DFT results

Within r2SCAN, Na2Nd2TbTe2Se3 [R3m] is found to have a theoretical density of 5.68 g/cm^3, a ΔE vs. competing phases of 29 meV/atom and a DOS(EF) of 0.15 per eV per atom.
Within PBEsol, Hf2TaCo9 [R-3m] (+2.25% biaxial strain in the (0001) plane, other dimensions held) is found to have a density of states within about 0.4 eV of the Fermi energy of 1.514 states/eV per atom, a strain energy Es of 21.01 meV/atom and an avg. in-plane stress (+ = tension) of 11.74 GPa.
Within r2SCAN, Au1 Cu4 Hf1 [#216] is found to have an average volume per atom of 13.6 Å^3/atom.
Within HSE06 + spin-orbit coupling, positive charge carriers (holes) in Ag1 Ga1 Mg2 Se4 [#121] is found to have a thermopower at 300 K for a doping level of 1e+18 cm⁻³ of 552 uV/K, a thermopower at 300 K for a doping level of 1e+19 cm⁻³ of 360 uV/K, a thermopower at 300 K for a doping level of 1e+20 cm⁻³ of 200 uV/K and a thermopower at 300 K for a doping level of 1e+21 cm⁻³ of 94 uV/K.